Calculated properties

DFT-PBE run on Pb4O3Br2 [P42/mcm] finished: M_tot = 0.00 μB per formula unit
DFT (r2SCAN) run on cubic GaPtZrLi [F-43m] finished: M_tot = 0.00 μB per formula unit
DFT (r2SCAN) run on Hf2Ga2N [P63/mmc] finished: M_tot = 0.00 μB per formula unit
DFT (r2SCAN) run on Ni3Co3S8 [R-3m] finished: M_tot = 2.42 μB per formula unit
DFT (r2SCAN) run on monoclinic Bi2Ba2O2S3 [C2/m] finished: M_tot = 0.00 μB per formula unit
DFT (r2SCAN) run on orthorhombic HfCuCsSe3 [Cmcm] finished: M_tot = 0.00 μB per formula unit
DFT (r2SCAN) run on tetragonal VTaSi [P4/nmm] finished: M_tot = 0.00 μB per formula unit
DFT (r2SCAN) run on Sr2BiFeO6 [Fm-3m] (remark: not the ground state) finished: M_tot = 4.96 μB per formula unit